Calculated properties

TiHf₅Zr₃ (space group P-62m) by BLYP -> average DOS within approximately ±0.4 eV of the Fermi level 1.088 states/eV per atom
InGaSb (space group P63/mmc) by rVV10 -> average DOS within approximately ±0.4 eV of the Fermi level 0.434 states/eV per atom, highest Γ-point phonon frequency of the simulation cell 116.1 cm-1
Ni₂Cu₄Al₉ (space group P-3m1), neutral Cu-site vacancy (next to 8 Al and 3 Cu), 45-atom supercell by BLYP -> average DOS within approximately ±0.4 eV of the Fermi level 0.224 states/eV per atom
A15 Nb₃In, Mo on the Nb site, site fraction 1/24 by r²SCAN+rVV10 -> average DOS within approximately ±0.4 eV of the Fermi level 1.169 states/eV per atom
TaSi2 (space group Pnma) by PBEsol -> average DOS within approximately ±0.4 eV of the Fermi level 0.436 states/eV per atom
Ca₅Ge₃O (space group Fmmm), In on the Ge site (site 3 of 3), site fraction 1/12 by AM05 -> average DOS within approximately ±0.4 eV of the Fermi level 0.531 states/eV per atom
Au₄In₃Sn₃Sb₂ (space group Cm), neutral antisite Sb on the Au sublattice (next to 5 In and 3 Sb), 36-atom supercell by r2SCAN -> average DOS within approximately ±0.4 eV of the Fermi level 0.392 states/eV per atom
La₂Fe₁₇ (space group R-3m), (0001)-plane biaxial strain: +1% by r2SCAN -> average DOS within approximately ±0.4 eV of the Fermi level 0.693 states/eV per atom, spin polarization near the Fermi level -56.87 %, largest atomic spin magnetic moment 2.730 Bohr magnetons